Computed values

| Formula | Space group | Case | Theory | Result |
|---|---|---|---|---|
| 3R-AgInO₂ | - | (011̄5) surface, outermost layer half a layer of Ag, subsurface O | r2SCAN meta-GGA | azimuthally averaged tensile surface stress 0.9 N/m |
| tetragonal Ga₆Al intermetallic | P4/nbm | - | r2SCAN meta-GGA | mean atoms-in-molecules (AIM) basin volume for Ga 19.2 Å^3; mean atoms-in-molecules (AIM) basin volume for Al 17.7 Å^3 |
| cubic MoMnCo₂ intermetallic | Fm3̄m | - | r2SCAN meta-GGA | ⟨q_Bader⟩(Mo) 0.42 e; ⟨q_Bader⟩(Mn) 0.48 e; ⟨q_Bader⟩(Co) -0.45 e |
| Ti4Ni2Ga5 | P2/m | - | r2SCAN meta-GGA | titanium 3d occupation number per atom 2.9; EF-referenced center of mass of the occupied Ti 3d partial DOS -1.86 eV; nickel 3d occupation number per atom 8.8; EF-referenced center of mass of the occupied Ni 3d partial DOS -2.49 eV; gallium 4s occupation number per atom 1.1; EF-referenced center of mass of the occupied Ga 4s partial DOS -6.77 eV |